Simulation summary

When BiF4 (I4/mmm) is calculated with r2SCAN+rVV10, for the best-conducting or the mean polarisation, the interband onset energy (interband ε₂ = 1, best-conducting or average polarisation) is 3.47 eV and the ħω_p of the lowest plasmon (most conductive polarisation or polarisation average) is 2.03 eV.
When Ba2Sb (I4/mmm, no. 139) is calculated with r2SCAN+rVV10, for the best-conducting or the mean polarisation, the interband onset energy (interband ε₂ = 1, best-conducting or average polarisation) is 0.33 eV.